Simulation summary

[r²SCAN + spin-orbit coupling] C₁₆H₁₀S₂ (space group P1̄, #2): spin splitting of the valence band = 0.00 meV, valence-band spin-splitting coefficient α = 0.00 eV Å, conduction-band spin splitting = 0.00 meV, conduction-band spin-splitting coefficient α = 0.00 eV Å